r²SCAN gives tetragonal Co₃Fe (space group P4/nmm, No. 129) a plasma energy of 7.14 eV, an rms band velocity at the Fermi level of 5.61 ×10⁵ m/s, a ρ0λ product of 7.30 ×10⁻¹⁶ Ω m², a minimum plasma energy ħω_p of 6.82 eV, a maximum plasma frequency of 7.29 eV and a resistivity–mean free path product along the best axis of 6.33 ×10⁻¹⁶ Ω m².
r²SCAN predicts that orthorhombic ZnCu₅Si (space group Cmcm, No. 63) has a plasma energy of 5.94 eV, an rms band velocity at the Fermi level of 9.22 ×10⁵ m/s, a ρ0λ product of 13.2 ×10⁻¹⁶ Ω m², a minimum plasma energy ħω_p of 5.25 eV, a maximum plasma frequency of 6.46 eV and a resistivity–mean free path product along the best axis of 11.1 ×10⁻¹⁶ Ω m².
r²SCAN gives cubic Zn₂IrMg (space group Fm3̄m, No. 225) a plasma energy of 7.29 eV, an rms band velocity at the Fermi level of 9.03 ×10⁵ m/s and a ρ0λ product of 8.71 ×10⁻¹⁶ Ω m².
r²SCAN gives monoclinic SnCu₂Ca₂ (space group C2/c, No. 15) a plasma energy of 2.31 eV, an rms band velocity at the Fermi level of 4.26 ×10⁵ m/s, a ρ0λ product of 43.9 ×10⁻¹⁶ Ω m², a minimum plasma energy ħω_p of 1.71 eV, a maximum plasma frequency of 2.76 eV and a resistivity–mean free path product along the best axis of 33.6 ×10⁻¹⁶ Ω m².
r²SCAN gives tetragonal PdWTi₂ (space group P4/mmm, No. 123) a plasma energy of 4.93 eV, an rms band velocity at the Fermi level of 4.92 ×10⁵ m/s, a ρ0λ product of 10.5 ×10⁻¹⁶ Ω m², a minimum plasma energy ħω_p of 4.28 eV, a maximum plasma frequency of 6.02 eV and a resistivity–mean free path product along the best axis of 7.54 ×10⁻¹⁶ Ω m².
r²SCAN predicts that orthorhombic PtIr₄ (space group Immm, No. 71) has a plasma energy of 8.24 eV, an rms band velocity at the Fermi level of 6.09 ×10⁵ m/s, a ρ0λ product of 4.73 ×10⁻¹⁶ Ω m², a minimum plasma energy ħω_p of 7.60 eV, a maximum plasma frequency of 8.91 eV and a resistivity–mean free path product along the best axis of 4.07 ×10⁻¹⁶ Ω m².
r²SCAN gives SrLaPdAu (space group Amm2) a plasma energy of 3.93 eV, an rms band velocity at the Fermi level of 4.68 ×10⁵ m/s, a ρ0λ product of 16.0 ×10⁻¹⁶ Ω m², a minimum plasma energy ħω_p of 3.18 eV, a maximum plasma frequency of 4.46 eV and a resistivity–mean free path product along the best axis of 13.2 ×10⁻¹⁶ Ω m².
r²SCAN predicts that TaW3 (space group Cm) has a plasma energy of 5.91 eV, an rms band velocity at the Fermi level of 7.84 ×10⁵ m/s, a ρ0λ product of 12.6 ×10⁻¹⁶ Ω m², a minimum plasma energy ħω_p of 5.83 eV, a maximum plasma frequency of 6.04 eV and a resistivity–mean free path product along the best axis of 12.1 ×10⁻¹⁶ Ω m².
r²SCAN+U+rVV10 gives RbCu2NiCl8 (space group P-3) a plasma energy of 1.27 eV, an rms band velocity at the Fermi level of 1.67 ×10⁵ m/s, a ρ0λ product of 56.9 ×10⁻¹⁶ Ω m², a minimum plasma energy ħω_p of 0.52 eV, a maximum plasma frequency of 1.51 eV and a resistivity–mean free path product along the best axis of 41.8 ×10⁻¹⁶ Ω m².
r²SCAN predicts that orthorhombic InIr₂Ba₂ (space group Immm, No. 71) has a plasma energy of 3.26 eV, an rms band velocity at the Fermi level of 4.98 ×10⁵ m/s, a ρ0λ product of 24.4 ×10⁻¹⁶ Ω m², a minimum plasma energy ħω_p of 1.87 eV, a maximum plasma frequency of 4.03 eV and a resistivity–mean free path product along the best axis of 16.5 ×10⁻¹⁶ Ω m².
r²SCAN gives tetragonal ZnNbTa₂ (space group P4/mmm, No. 123) a plasma energy of 5.01 eV, an rms band velocity at the Fermi level of 4.52 ×10⁵ m/s, a ρ0λ product of 9.46 ×10⁻¹⁶ Ω m², a minimum plasma energy ħω_p of 4.85 eV, a maximum plasma frequency of 5.10 eV and a resistivity–mean free path product along the best axis of 8.96 ×10⁻¹⁶ Ω m².
r²SCAN predicts that tetragonal Ga₂Ir₃Ta (space group P4/mmm, No. 123) has a plasma energy of 6.00 eV, an rms band velocity at the Fermi level of 8.70 ×10⁵ m/s, a ρ0λ product of 12.3 ×10⁻¹⁶ Ω m², a minimum plasma energy ħω_p of 5.93 eV, a maximum plasma frequency of 6.04 eV and a resistivity–mean free path product along the best axis of 11.5 ×10⁻¹⁶ Ω m².
r²SCAN gives Sr5Rh2Bi (space group I4/mcm) a plasma energy of 2.09 eV, an rms band velocity at the Fermi level of 3.38 ×10⁵ m/s, a ρ0λ product of 40.6 ×10⁻¹⁶ Ω m², a minimum plasma energy ħω_p of 1.91 eV, a maximum plasma frequency of 2.18 eV and a resistivity–mean free path product along the best axis of 36.0 ×10⁻¹⁶ Ω m².
r²SCAN predicts that orthorhombic MoW₂Nb₃ (space group Cmmm, No. 65) has a plasma energy of 7.51 eV, an rms band velocity at the Fermi level of 8.32 ×10⁵ m/s, a ρ0λ product of 7.65 ×10⁻¹⁶ Ω m², a minimum plasma energy ħω_p of 7.29 eV, a maximum plasma frequency of 7.89 eV and a resistivity–mean free path product along the best axis of 6.97 ×10⁻¹⁶ Ω m².
r²SCAN gives Ti4GeC2Sb (space group P-6m2) a plasma energy of 4.71 eV, an rms band velocity at the Fermi level of 4.88 ×10⁵ m/s, a ρ0λ product of 11.2 ×10⁻¹⁶ Ω m², a minimum plasma energy ħω_p of 2.96 eV, a maximum plasma frequency of 5.37 eV and a resistivity–mean free path product along the best axis of 8.81 ×10⁻¹⁶ Ω m².
r²SCAN predicts that orthorhombic GaAg₂Mg₆ (space group Immm, No. 71) has a plasma energy of 5.03 eV, an rms band velocity at the Fermi level of 7.83 ×10⁵ m/s, a ρ0λ product of 16.2 ×10⁻¹⁶ Ω m², a minimum plasma energy ħω_p of 4.59 eV, a maximum plasma frequency of 5.49 eV and a resistivity–mean free path product along the best axis of 13.4 ×10⁻¹⁶ Ω m².
r²SCAN predicts that tetragonal MnSc₂Ge₂ (space group P4/mbm, No. 127) has a plasma energy of 2.75 eV, an rms band velocity at the Fermi level of 3.54 ×10⁵ m/s, a ρ0λ product of 25.3 ×10⁻¹⁶ Ω m², a minimum plasma energy ħω_p of 2.56 eV, a maximum plasma frequency of 2.83 eV and a resistivity–mean free path product along the best axis of 25.2 ×10⁻¹⁶ Ω m².
r²SCAN predicts that orthorhombic AlGa₂Co (space group Cmcm, No. 63) has a plasma energy of 3.58 eV, an rms band velocity at the Fermi level of 5.12 ×10⁵ m/s, a ρ0λ product of 21.1 ×10⁻¹⁶ Ω m², a minimum plasma energy ħω_p of 3.49 eV, a maximum plasma frequency of 3.70 eV and a resistivity–mean free path product along the best axis of 20.5 ×10⁻¹⁶ Ω m².
r²SCAN gives CaNi2Zn3 (space group P6/mmm) a plasma energy of 4.55 eV, an rms band velocity at the Fermi level of 4.76 ×10⁵ m/s, a ρ0λ product of 12.5 ×10⁻¹⁶ Ω m², a minimum plasma energy ħω_p of 3.59 eV, a maximum plasma frequency of 6.03 eV and a resistivity–mean free path product along the best axis of 8.24 ×10⁻¹⁶ Ω m².
r²SCAN gives Y2AgAl (space group P4/mmm) a plasma energy of 3.72 eV, an rms band velocity at the Fermi level of 4.84 ×10⁵ m/s, a ρ0λ product of 18.3 ×10⁻¹⁶ Ω m², a minimum plasma energy ħω_p of 3.60 eV, a maximum plasma frequency of 3.96 eV and a resistivity–mean free path product along the best axis of 15.2 ×10⁻¹⁶ Ω m².
r²SCAN gives rhombohedral Rh₃Sm₂Ge (space group R3̄m, No. 166) a plasma energy of 4.47 eV, an rms band velocity at the Fermi level of 5.16 ×10⁵ m/s, a ρ0λ product of 13.3 ×10⁻¹⁶ Ω m², a minimum plasma energy ħω_p of 3.75 eV, a maximum plasma frequency of 5.65 eV and a resistivity–mean free path product along the best axis of 8.81 ×10⁻¹⁶ Ω m².
r²SCAN gives tetragonal Zn₄PdBa₂Ge₃ (space group P4̄m2, No. 115) a plasma energy of 3.49 eV, an rms band velocity at the Fermi level of 6.33 ×10⁵ m/s, a ρ0λ product of 27.7 ×10⁻¹⁶ Ω m², a minimum plasma energy ħω_p of 1.65 eV, a maximum plasma frequency of 4.11 eV and a resistivity–mean free path product along the best axis of 20.6 ×10⁻¹⁶ Ω m².
r²SCAN gives orthorhombic AgCu₂Mg₆ (space group Immm, No. 71) a plasma energy of 4.94 eV, an rms band velocity at the Fermi level of 7.88 ×10⁵ m/s, a ρ0λ product of 17.1 ×10⁻¹⁶ Ω m², a minimum plasma energy ħω_p of 4.70 eV, a maximum plasma frequency of 5.11 eV and a resistivity–mean free path product along the best axis of 16.2 ×10⁻¹⁶ Ω m².
r²SCAN gives orthorhombic ordered IrGe₀.₅Si₀.₅ (space group Pmn2₁, No. 31) a plasma energy of 4.72 eV, an rms band velocity at the Fermi level of 5.10 ×10⁵ m/s, a ρ0λ product of 12.4 ×10⁻¹⁶ Ω m², a minimum plasma energy ħω_p of 2.89 eV, a maximum plasma frequency of 6.45 eV and a resistivity–mean free path product along the best axis of 7.51 ×10⁻¹⁶ Ω m².
r²SCAN gives UMn2Ge2 (space group I4/mmm) a plasma energy of 1.92 eV, an rms band velocity at the Fermi level of 1.95 ×10⁵ m/s, a ρ0λ product of 30.2 ×10⁻¹⁶ Ω m², a minimum plasma energy ħω_p of 1.80 eV, a maximum plasma frequency of 2.14 eV and a resistivity–mean free path product along the best axis of 25.3 ×10⁻¹⁶ Ω m².
r²SCAN gives orthorhombic ZnLa₂ (space group Cmcm, No. 63) a plasma energy of 3.01 eV, an rms band velocity at the Fermi level of 3.20 ×10⁵ m/s, a ρ0λ product of 19.1 ×10⁻¹⁶ Ω m², a minimum plasma energy ħω_p of 2.66 eV, a maximum plasma frequency of 3.22 eV and a resistivity–mean free path product along the best axis of 16.9 ×10⁻¹⁶ Ω m².
r²SCAN gives tetragonal Pd₅YS (space group P4/mmm, No. 123) a plasma energy of 2.95 eV, an rms band velocity at the Fermi level of 2.94 ×10⁵ m/s, a ρ0λ product of 19.4 ×10⁻¹⁶ Ω m², a minimum plasma energy ħω_p of 2.86 eV, a maximum plasma frequency of 2.99 eV and a resistivity–mean free path product along the best axis of 18.0 ×10⁻¹⁶ Ω m².
r²SCAN+rVV10 gives cubic Sn₂Ca₆NS (space group Fm3̄m, No. 225) a plasma energy of 2.66 eV, an rms band velocity at the Fermi level of 3.39 ×10⁵ m/s and a ρ0λ product of 28.8 ×10⁻¹⁶ Ω m².
r²SCAN gives tetragonal Al₂Zn₄Ca (space group I4/mmm, No. 139) a plasma energy of 6.57 eV, an rms band velocity at the Fermi level of 8.44 ×10⁵ m/s, a ρ0λ product of 10.4 ×10⁻¹⁶ Ω m², a minimum plasma energy ħω_p of 6.40 eV, a maximum plasma frequency of 6.88 eV and a resistivity–mean free path product along the best axis of 9.56 ×10⁻¹⁶ Ω m².
r²SCAN gives hexagonal PtMg₂Si (space group P6₃/mmc, No. 194) a plasma energy of 4.66 eV, an rms band velocity at the Fermi level of 8.36 ×10⁵ m/s, a ρ0λ product of 20.2 ×10⁻¹⁶ Ω m², a minimum plasma energy ħω_p of 2.53 eV, a maximum plasma frequency of 5.42 eV and a resistivity–mean free path product along the best axis of 15.3 ×10⁻¹⁶ Ω m².
r²SCAN gives monoclinic IrRhW (space group P2₁/m, No. 11) a plasma energy of 4.42 eV, an rms band velocity at the Fermi level of 4.27 ×10⁵ m/s, a ρ0λ product of 11.7 ×10⁻¹⁶ Ω m², a minimum plasma energy ħω_p of 3.33 eV, a maximum plasma frequency of 5.70 eV and a resistivity–mean free path product along the best axis of 7.43 ×10⁻¹⁶ Ω m².
r²SCAN gives tetragonal Al₄Ga₃Ca (space group P4/mmm, No. 123) a plasma energy of 4.84 eV, an rms band velocity at the Fermi level of 9.35 ×10⁵ m/s, a ρ0λ product of 22.1 ×10⁻¹⁶ Ω m², a minimum plasma energy ħω_p of 2.40 eV, a maximum plasma frequency of 5.68 eV and a resistivity–mean free path product along the best axis of 17.0 ×10⁻¹⁶ Ω m².